DFT results

orthorhombic FePO4 (ferric phosphate) (Pna21) by r2SCAN+U shifted to the HSE06 gap -> onset of direct absorption at 1 per μm 4.38 eV, computed onset above band gap 0.00 eV, onset of direct absorption at 10 per μm 4.49 eV, direct absorption at 589 nm 0.00 per μm, efficiency of an ideal solar cell 0.5 μm thick by direct absorption 0.0 %